DFT results

[RPBE] B2CoCr2 [No. 71], (211) surface plane: ΔE_ads of undissociated N2 at the RPBE level = -0.42 eV
[RPBE] DyRu2B [Pnma], (101) surface: ΔE_ads of undissociated N2 at the RPBE level = -1.68 eV